[r²SCAN and HSE06] olivine iron silicon sulfide: electronic permittivity = 6.39, ionic permittivity = 4.69, refractive index = 2.53, birefringence = 0.121, reflectance below the gap = 0.188, electronic polarisability = 19.5 Å³ per formula unit
[r²SCAN+rVV10] Sn3Br4I2 (P-3m1), -1% biaxial strain in the (0001) plane: volume = 35.9 Å³ per atom